formula  symmetry  theory  Debye temperature from elastic constants [K]
Al₄Co₃Pt  Pmmm, #47  GGA-PBEsol  509.8